First-principles data

Compound  Space group  Functional  Remark  Bulk modulus divided by modulus of rigidity  Longitudinal elastic wave velocity (vl) [km s⁻¹]  Sound velocity vT (shear mode) [km s⁻¹]  Mean sound velocity vm [km s⁻¹]  Debye temperature [K]  Minimum phonon thermal conductivity [W/(m·K)]  experiment
orpiment (As2S3)  #14  r2SCAN+rVV10  -  1.49  3.37  2.01  2.22  231  0.50  As2S3 (amorphous): longitudinal speed of sound 2.6 km/s (298 K), transverse speed of sound 1.49 km/s (290 K), Debye temperature 165 K (low-temperature limit)
C18H26CuN4O4  P-1  r2SCAN+rVV10  -  2.26  3.72  1.96  2.20  319  1.0  -
monoclinic C14H20FNOS  #4  r2SCAN+rVV10  -  2.17  3.62  1.93  2.16  312  0.98  -
monoclinic manganese nickel arsenide (MnNiAs6)  #12  r²SCAN  metallic, and in good metals electrons carry most of the heat  0.98  4.70  3.09  3.38  380  0.86  -